With r2SCAN+rVV10, we obtain for anti-CdI2-type dititanium oxide a solar absorption efficiency of a flat surface of 46 %, a plasmonic FOM (−Re ε/Im ε) at 633 nm of 0.00, a reflectance at 633 nm of 53 %, an absolute reflectance anisotropy between polarizations at 633 nm of 5 points and a visible light transmittance of a film 10 nm thick of 27 %.

Calculations on a sheet of LaCeTe₆ (space group #38) (thickness 1 layer) with PBE+D3(BJ) (remark: doubtful) yield a cleavage energy Ecl of 0.5 J/m².

With r2SCAN, we obtain for AgS₂ (space group #205) a density ρ of 4.80 g/cm3, an energy relative to competing phases of -18 meV/atom, a cohesive energy of 3.01 eV atom⁻¹ and a total DOS at the Fermi energy of 0.44 per eV per atom.

With HSE06, we obtain for NaBeSb (space group P63/mmc) a formation energy per atom of -0.3 eV atom⁻¹.

With r2SCAN+U, we obtain for BaMgCo4O7 (space group Imm2) a magnetic moment of 0.2 Bohr magnetons per atom.

Calculations on BaSb₂Te₅ (space group #123) with r2SCAN yield a density ρ of 6.04 g/cm3, an energy relative to competing phases of 253 meV/atom, a cohesive energy of 2.68 eV atom⁻¹ and a total DOS at the Fermi energy of 0.43 per eV per atom.

With r2SCAN, we obtain for CdBaSi (space group #187) a density ρ of 5.13 g/cm3, a cohesive energy of 3.01 eV atom⁻¹ and a total DOS at the Fermi energy of 0.27 per eV per atom.

Calculations on ZrTaC₂ (space group #141) with LDA yield a density of states within about 0.2 eV of the Fermi energy of 0.276 states/eV per atom.

Calculations on Nd2Ti2O5Se2 (space group C2/m) with r2SCAN, of the electrons alone, at long wavelengths yield an index of refraction of 2.271 and an optical birefringence of 0.227.

With r2SCAN, from the Fermi surface, we obtain for Lu3Y2Ge3 (space group Cmcm) a directionally averaged Drude plasma energy of 1.91 eV.

Calculations on a neutral vacant indium site (VIn) (site 1 of 3) in ordered In₀.₇₅Ga₀.₂₅N (space group #156) (32-atom simulation cell) with HSE06+D3(BJ) yield a total spin moment ms of the cell of 3 Bohr magnetons and a highest spin moment of any atom of 0.558 Bohr magnetons.

Calculations on Sr2Bi2O3Se2 (space group C2) with DD-r2SCANH with spin-orbit coupling yield a theoretical energy gap of 2.3 eV.